r2SCAN run on Mg3WO6 in R-3, no. 148 finished: cell volume V (hexagonal axes) = 653.4 Å³, number of formula units Z = 6, volume per atom = 10.89 Å³
r2SCAN+rVV10 run on NiSe2 in P63mc finished: cell volume V (Z = 2) = 111.7 Å³
PBEsol run on ordered SrBr0.75Cl1.25 in Pm, no. 6 finished: cell volume V = 373.0 Å³, number of atoms in the cell = 12
r2SCAN+D3(BJ)-ATM run on HfThCl8 in I-4m2, no. 119 finished: cell volume V (Z = 2) = 497.0 Å³